{"compound": "La3Cu4Zn4", "space_group": "#71", "method": "r2SCAN", "unit cell volume (22 atoms) [Å³]": 429.2}
{"compound": "ScNbGe", "space_group": "#139", "method": "r2SCAN", "unit cell volume [Å³]": 226.3, "number of formula units Z": 4}
{"compound": "ScGa2Al2N5", "space_group": "#12", "method": "PBE", "unit cell volume (20 atoms) [Å³]": 192.8}
{"compound": "Fr3HCl2", "space_group": "#164", "method": "HSEsol", "unit cell volume (6 atoms) [Å³]": 241.7}
{"compound": "SiSe2", "space_group": "C2/c", "method": "PBEsol", "unit cell volume [Å³]": 1221, "number of atoms in the cell": 48}
{"compound": "ZrIr", "space_group": "#123", "method": "HSE06", "unit cell volume [Å³]": 35.03, "number of formula units Z": 1}
{"compound": "HfP2", "space_group": "Pnma", "method": "r2SCAN", "unit cell volume (12 atoms) [Å³]": 196.7}
{"compound": "Pb2HfTiO6", "space_group": "#38", "method": "PBEsol", "unit cell volume [Å³]": 266.4, "number of formula units Z": 2}
{"compound": "Sc3Ir", "space_group": "#62", "method": "r2SCAN", "unit cell volume [Å³]": 342.2, "number of formula units Z": 4}
{"compound": "Cu2HgSiS2Se2", "space_group": "#42", "method": "HSE06", "unit cell volume [Å³]": 675.5, "number of formula units Z": 4}
{"compound": "MgHf2N2Se2", "space_group": "#166", "method": "PBE", "unit cell volume (hexagonal axes, Z = 3) [Å³]": 347.3}
{"compound": "Nd2LuOs2", "space_group": "#71", "method": "r2SCAN", "unit cell volume [Å³]": 242.7, "number of formula units Z": 2}
{"compound": "RbTl3Pu2Se6", "space_group": "C2/m", "method": "r2SCAN+rVV10", "unit cell volume [Å³]": 731.0, "number of formula units Z": 2}
{"compound": "dicobalt carbide", "space_group": "#60", "method": "r2SCAN+rVV10", "unit cell volume (12 atoms) [Å³]": 105.6, "volume per atom [Å³]": 8.797}
{"compound": "LaCu2Sn3", "space_group": "#191", "method": "LDA", "unit cell volume [Å³]": 129.2, "number of formula units Z": 1}
{"compound": "Ba2TbNbO6", "space_group": "#87", "method": "PBE+D3", "unit cell volume [Å³]": 303.6, "number of atoms in the cell": 20}
{"compound": "calcite-type indium orthoborate", "space_group": "#167", "method": "PET-OMAD-S (machine-learned potential)", "unit cell volume (hexagonal axes) [Å³]": 315.2, "number of formula units Z": 6}
{"compound": "Ba2Au2AsP", "space_group": "Amm2", "method": "r2SCAN", "unit cell volume [Å³]": 320.4, "number of formula units Z": 2}
{"compound": "PbCu2O2", "space_group": "#15", "method": "r2SCAN", "unit cell volume [Å³]": 300.8, "number of formula units Z": 4}
{"compound": "Rh3SbTe5", "space_group": "#8", "method": "r2SCAN+rVV10", "unit cell volume (Z = 2) [Å³]": 424.8}
{"compound": "Sc2In2Te3Se", "space_group": "#160", "method": "r2SCAN", "unit cell volume (hexagonal axes) [Å³]": 708.5, "number of formula units Z": 3}
{"compound": "sodium chlorostannate", "space_group": "#162", "method": "r2SCAN+rVV10", "unit cell volume (Z = 1) [Å³]": 236.4}
{"compound": "Ti5Pt3", "space_group": "P4/mmm", "method": "r2SCAN", "unit cell volume [Å³]": 126.9, "number of atoms in the cell": 8}
{"compound": "tetragonal barium peroxide", "space_group": "#139", "method": "r2SCAN+D3(BJ)", "unit cell volume [Å³]": 98.44, "number of atoms in the cell": 6}
{"compound": "In3PTe3", "space_group": "#31", "method": "r2SCAN+rVV10", "unit cell volume (14 atoms) [Å³]": 457.2}
{"compound": "YGa2", "space_group": "P6/mmm", "method": "LDA", "unit cell volume [Å³]": 58.56, "number of formula units Z": 1}
{"compound": "Ta4CP", "space_group": "#12", "method": "r2SCAN", "unit cell volume (12 atoms) [Å³]": 186.0}
{"compound": "BaPbTiSnO6", "space_group": "P42/mmc", "method": "PBE", "unit cell volume [Å³]": 270.3, "number of formula units Z": 2}
{"compound": "FeBe2", "space_group": "#156", "method": "r2SCAN", "unit cell volume (Z = 8) [Å³]": 210.5}
{"compound": "Hf5TaW2C8", "space_group": "#10", "method": "HSE06", "unit cell volume (Z = 1) [Å³]": 185.5}
{"compound": "In2Al2PSb3", "space_group": "#35", "method": "PBEsol", "unit cell volume [Å³]": 469.0, "number of atoms in the cell": 16}
{"compound": "Mn2CoIn", "space_group": "F-43m", "method": "PBEsol", "remark": "doubtful", "unit cell volume (Z = 4) [Å³]": 212.0}